LiInO2 (I41/amd) by r2SCAN meta-GGA -> 11 component of the elastic stiffness tensor in Voigt notation 230 GPa, 12 component of the elastic stiffness tensor in Voigt notation 129 GPa, 13 component of the elastic stiffness tensor in Voigt notation 76.0 GPa, 33 component of the elastic stiffness tensor in Voigt notation 95.4 GPa, 44 component of the elastic stiffness tensor in Voigt notation 76.7 GPa, 66 component of the elastic stiffness tensor in Voigt notation 91.5 GPa
ScGaGe (Cmmm, orthorhombic) by r2SCAN meta-GGA -> 11 component of the elastic stiffness tensor in Voigt notation 154 GPa, 12 component of the elastic stiffness tensor in Voigt notation 58.2 GPa, 13 component of the elastic stiffness tensor in Voigt notation 62.1 GPa, 22 component of the elastic stiffness tensor in Voigt notation 112 GPa, 23 component of the elastic stiffness tensor in Voigt notation 53.6 GPa, 33 component of the elastic stiffness tensor in Voigt notation 164 GPa
Sr₃LaPd₈ (R3m, rhombohedral) by r2SCAN meta-GGA -> 11 component of the elastic stiffness tensor in Voigt notation 144 GPa, 12 component of the elastic stiffness tensor in Voigt notation 73.9 GPa, 13 component of the elastic stiffness tensor in Voigt notation 67.7 GPa, 33 component of the elastic stiffness tensor in Voigt notation 150 GPa, 44 component of the elastic stiffness tensor in Voigt notation 27.5 GPa, 14 component of the elastic stiffness tensor in Voigt notation -8.6 GPa
YNiCu₁₁ (C2/m, monoclinic) by r2SCAN meta-GGA -> 46 component of the elastic stiffness tensor in Voigt notation 1.3 GPa
Ag2Au5Al2 (C2/m) by r2SCAN meta-GGA -> 11 component of the elastic stiffness tensor in Voigt notation 142 GPa, 12 component of the elastic stiffness tensor in Voigt notation 101 GPa, 13 component of the elastic stiffness tensor in Voigt notation 97.5 GPa, 22 component of the elastic stiffness tensor in Voigt notation 178 GPa, 23 component of the elastic stiffness tensor in Voigt notation 98.5 GPa, 33 component of the elastic stiffness tensor in Voigt notation 162 GPa
NbW₇ (P4/mmm, tetragonal) by r2SCAN meta-GGA -> 11 component of the elastic stiffness tensor in Voigt notation 488 GPa, 12 component of the elastic stiffness tensor in Voigt notation 223 GPa, 13 component of the elastic stiffness tensor in Voigt notation 191 GPa, 33 component of the elastic stiffness tensor in Voigt notation 520 GPa, 44 component of the elastic stiffness tensor in Voigt notation 133 GPa, 66 component of the elastic stiffness tensor in Voigt notation 168 GPa
TmAuAl (Pnma, orthorhombic) by r2SCAN meta-GGA -> 11 component of the elastic stiffness tensor in Voigt notation 171 GPa, 12 component of the elastic stiffness tensor in Voigt notation 72.5 GPa, 13 component of the elastic stiffness tensor in Voigt notation 69.7 GPa, 22 component of the elastic stiffness tensor in Voigt notation 178 GPa, 23 component of the elastic stiffness tensor in Voigt notation 89.8 GPa, 33 component of the elastic stiffness tensor in Voigt notation 169 GPa
CrSn(SO4)2 (C2/m) by r2SCAN+U -> 46 component of the elastic stiffness tensor in Voigt notation 2.5 GPa
Pd₅AgZn₄ (P4/mmm, tetragonal) by r2SCAN meta-GGA -> 11 component of the elastic stiffness tensor in Voigt notation 223 GPa, 12 component of the elastic stiffness tensor in Voigt notation 103 GPa, 13 component of the elastic stiffness tensor in Voigt notation 141 GPa, 33 component of the elastic stiffness tensor in Voigt notation 177 GPa, 44 component of the elastic stiffness tensor in Voigt notation 82.3 GPa, 66 component of the elastic stiffness tensor in Voigt notation 58.3 GPa
CaYSeS (R3m, rhombohedral) by r2SCAN meta-GGA -> 11 component of the elastic stiffness tensor in Voigt notation 133 GPa, 12 component of the elastic stiffness tensor in Voigt notation 34.9 GPa, 13 component of the elastic stiffness tensor in Voigt notation 49.4 GPa, 33 component of the elastic stiffness tensor in Voigt notation 118 GPa, 44 component of the elastic stiffness tensor in Voigt notation 61.6 GPa, 14 component of the elastic stiffness tensor in Voigt notation 20.5 GPa
Rb₂Ni(H₂P₂O₇)₂·2H₂O (P-1, triclinic) by r2SCAN+U -> 24 component of the elastic stiffness tensor in Voigt notation 2.4 GPa, 25 component of the elastic stiffness tensor in Voigt notation 4.0 GPa, 26 component of the elastic stiffness tensor in Voigt notation -4.2 GPa, 34 component of the elastic stiffness tensor in Voigt notation 4.1 GPa, 35 component of the elastic stiffness tensor in Voigt notation 5.2 GPa, 36 component of the elastic stiffness tensor in Voigt notation 2.0 GPa
CuSeO₃ (P-1, triclinic) by r2SCAN meta-GGA -> 45 component of the elastic stiffness tensor in Voigt notation 7.6 GPa, 46 component of the elastic stiffness tensor in Voigt notation -0.1 GPa, 56 component of the elastic stiffness tensor in Voigt notation 2.6 GPa
ZrSn₂O₆ (P-31m, trigonal) by r2SCAN meta-GGA -> 11 component of the elastic stiffness tensor in Voigt notation 357 GPa, 12 component of the elastic stiffness tensor in Voigt notation 162 GPa, 13 component of the elastic stiffness tensor in Voigt notation 147 GPa, 33 component of the elastic stiffness tensor in Voigt notation 239 GPa, 44 component of the elastic stiffness tensor in Voigt notation 133 GPa, 15 component of the elastic stiffness tensor in Voigt notation 11.4 GPa
LaMoO₄ (Cmcm, orthorhombic) by r2SCAN+U -> 44 component of the elastic stiffness tensor in Voigt notation 50.5 GPa, 55 component of the elastic stiffness tensor in Voigt notation 66.3 GPa, 66 component of the elastic stiffness tensor in Voigt notation 15.6 GPa
Co₃Cr₃Te₂O₁₆ (Cm, monoclinic) by r2SCAN+U -> 46 component of the elastic stiffness tensor in Voigt notation -2.0 GPa
Ca2Si5N8 (P21) by r2SCAN meta-GGA -> 46 component of the elastic stiffness tensor in Voigt notation -3.4 GPa
Cs₂Ga₂O(BO₃)₂ (P2₁/c, monoclinic) by r2SCAN meta-GGA -> 44 component of the elastic stiffness tensor in Voigt notation 23.3 GPa, 55 component of the elastic stiffness tensor in Voigt notation 15.9 GPa, 66 component of the elastic stiffness tensor in Voigt notation 21.1 GPa, 15 component of the elastic stiffness tensor in Voigt notation 4.1 GPa, 25 component of the elastic stiffness tensor in Voigt notation -3.2 GPa, 35 component of the elastic stiffness tensor in Voigt notation 5.2 GPa
AsOF (Pna2₁, orthorhombic) by r2SCAN+rVV10 -> 44 component of the elastic stiffness tensor in Voigt notation 16.0 GPa, 55 component of the elastic stiffness tensor in Voigt notation 4.0 GPa, 66 component of the elastic stiffness tensor in Voigt notation 12.9 GPa
La4C7 (P21/c) by r2SCAN meta-GGA -> 46 component of the elastic stiffness tensor in Voigt notation 9.0 GPa
PrEr₃S₆ (P2₁/m, monoclinic) by r2SCAN meta-GGA -> 44 component of the elastic stiffness tensor in Voigt notation 41.4 GPa, 55 component of the elastic stiffness tensor in Voigt notation 38.4 GPa, 66 component of the elastic stiffness tensor in Voigt notation 28.6 GPa, 15 component of the elastic stiffness tensor in Voigt notation 0.6 GPa, 25 component of the elastic stiffness tensor in Voigt notation -1.0 GPa, 35 component of the elastic stiffness tensor in Voigt notation -9.9 GPa
Heusler ErPd₂Sn by r2SCAN meta-GGA -> 11 component of the elastic stiffness tensor in Voigt notation 155 GPa, 12 component of the elastic stiffness tensor in Voigt notation 109 GPa, 44 component of the elastic stiffness tensor in Voigt notation 33.5 GPa
Sr₃Ir (Cmcm, orthorhombic) by r2SCAN+rVV10 -> 44 component of the elastic stiffness tensor in Voigt notation 9.7 GPa, 55 component of the elastic stiffness tensor in Voigt notation 18.2 GPa, 66 component of the elastic stiffness tensor in Voigt notation 15.7 GPa
Hg₄OF₆ (P6₃mc, hexagonal) by r2SCAN meta-GGA -> 11 component of the elastic stiffness tensor in Voigt notation 131 GPa, 12 component of the elastic stiffness tensor in Voigt notation 94.3 GPa, 13 component of the elastic stiffness tensor in Voigt notation 77.4 GPa, 33 component of the elastic stiffness tensor in Voigt notation 123 GPa, 44 component of the elastic stiffness tensor in Voigt notation 15.1 GPa
SrTaO3 (Pnma) by r2SCAN meta-GGA -> 44 component of the elastic stiffness tensor in Voigt notation 62.3 GPa, 55 component of the elastic stiffness tensor in Voigt notation 118 GPa, 66 component of the elastic stiffness tensor in Voigt notation 60.5 GPa
Ta₆Mo₅Co (Immm, orthorhombic) by r2SCAN meta-GGA -> 44 component of the elastic stiffness tensor in Voigt notation 79.5 GPa, 55 component of the elastic stiffness tensor in Voigt notation 130 GPa, 66 component of the elastic stiffness tensor in Voigt notation 83.3 GPa
YbNiO₃ perovskite (P2₁/c, monoclinic) by r2SCAN+U -> 11 component of the elastic stiffness tensor in Voigt notation 294 GPa, 12 component of the elastic stiffness tensor in Voigt notation 155 GPa, 13 component of the elastic stiffness tensor in Voigt notation 126 GPa, 22 component of the elastic stiffness tensor in Voigt notation 304 GPa, 23 component of the elastic stiffness tensor in Voigt notation 145 GPa, 33 component of the elastic stiffness tensor in Voigt notation 308 GPa
Ga₃Al₇ (C2/m, monoclinic) by r2SCAN meta-GGA -> 46 component of the elastic stiffness tensor in Voigt notation 1.6 GPa
MgTi₂Pt₉ (P4/mmm, tetragonal) by r2SCAN meta-GGA -> 11 component of the elastic stiffness tensor in Voigt notation 351 GPa, 12 component of the elastic stiffness tensor in Voigt notation 183 GPa, 13 component of the elastic stiffness tensor in Voigt notation 183 GPa, 33 component of the elastic stiffness tensor in Voigt notation 347 GPa, 44 component of the elastic stiffness tensor in Voigt notation 127 GPa, 66 component of the elastic stiffness tensor in Voigt notation 130 GPa
FeAgZn2 (P4/mmm) by r2SCAN meta-GGA -> 11 component of the elastic stiffness tensor in Voigt notation 218 GPa, 12 component of the elastic stiffness tensor in Voigt notation 42.3 GPa, 13 component of the elastic stiffness tensor in Voigt notation 101 GPa, 33 component of the elastic stiffness tensor in Voigt notation 139 GPa, 44 component of the elastic stiffness tensor in Voigt notation 58.4 GPa, 66 component of the elastic stiffness tensor in Voigt notation 5.7 GPa
La₄C₂N₅ (C2/m, monoclinic) by r2SCAN meta-GGA -> 46 component of the elastic stiffness tensor in Voigt notation 3.9 GPa
ZnFeSi2O6 (C2/c) by r2SCAN+U -> 11 component of the elastic stiffness tensor in Voigt notation 135 GPa, 12 component of the elastic stiffness tensor in Voigt notation 62.9 GPa, 13 component of the elastic stiffness tensor in Voigt notation 63.5 GPa, 22 component of the elastic stiffness tensor in Voigt notation 124 GPa, 23 component of the elastic stiffness tensor in Voigt notation 83.4 GPa, 33 component of the elastic stiffness tensor in Voigt notation 296 GPa
Ti₂IrS₆ (C2/m, monoclinic) by r2SCAN+rVV10 -> 11 component of the elastic stiffness tensor in Voigt notation 50.9 GPa, 12 component of the elastic stiffness tensor in Voigt notation 20.4 GPa, 13 component of the elastic stiffness tensor in Voigt notation 42.9 GPa, 22 component of the elastic stiffness tensor in Voigt notation 157 GPa, 23 component of the elastic stiffness tensor in Voigt notation 23.5 GPa, 33 component of the elastic stiffness tensor in Voigt notation 74.2 GPa